DFT results

## F6RbTa (P42/mcm, No. 132)
r²SCAN results
total spin moment per formula unit: 0.00 μB

## As3CaNa2Ta (Pnma, No. 62)
r²SCAN results
total spin moment per formula unit: 0.00 μB

## Sb4FeAl7O18 (P2)
PBE+U results
remark: another spin order may be lower
total spin moment per formula unit: 5.01 μB

## Au2CdTh2 (P4/mbm, No. 127)
r²SCAN results
total spin moment per formula unit: 0.00 μB

## SrAgTeF (P4/nmm)
r²SCAN+rVV10 results
total spin moment per formula unit: 0.00 μB

## O6Sb2W (Pc, No. 7)
r²SCAN+D4 results
total spin moment per formula unit: 0.00 μB

## KNaFeO(PO4) (Pbcn)
r²SCAN results
total spin moment per formula unit: 0.00 μB

## N2NiOPb3 (P4/mmm, No. 123)
SOGGA results
total spin moment per formula unit: 0.27 μB

## CsF12Lu3Na2 (P3, No. 143)
PBE results
total spin moment per formula unit: 0.00 μB

## Li3WO4 (P-1)
r²SCAN results
total spin moment per formula unit: 0.00 μB

## Zn4H2SCl4 (I-4)
HSE06 results
total spin moment per formula unit: 0.00 μB

## Cl2Cu5O12Se4 (P21/c, No. 14)
r²SCAN+U results
total spin moment per formula unit: 0.00 μB

## 2-MnP4 (P-1, No. 2)
MS2 results
total spin moment per formula unit: 0.00 μB

## Al3F13In2K2 (C2/m, No. 12)
r²SCAN+rVV10 results
total spin moment per formula unit: 0.00 μB

## zircon O4TbV
HSE06 results
remark: other calculations of this phase find no net moment
total spin moment per formula unit: 6.0 μB

## CoIrPb2 (P4/mmm, No. 123)
r²SCAN results
remark: another spin order may be lower
total spin moment per formula unit: 2.00 μB

## Br2Pt (C2/m, No. 12)
HSE06+D3 results
total spin moment per formula unit: 0.00 μB

## Cl3Zr (P63/mcm, No. 193)
PBE+D3 results
total spin moment per formula unit: 0.00 μB

## Pd7Se2 (P21/c, No. 14)
r²SCAN+rVV10 results
total spin moment per formula unit: 0.00 μB

## MgCo (P4/mmm)
r²SCAN results
total spin moment per formula unit: 1.26 μB

## CaMg4Fe (Pmma)
PBE results
total spin moment per formula unit: 0.00 μB

## SSc2 (Pnma, No. 62)
r²SCAN results
remark: the magnetic order is undecided
total spin moment per formula unit: 0.42 μB

## AsC2Mn4Sn (P-6m2, No. 187)
vdW-DF2 results
remark: not the ground state
total spin moment per formula unit: 8.04 μB

## NbVCr (Imma)
r²SCAN results
remark: the magnetic order is undecided
total spin moment per formula unit: 0.00 μB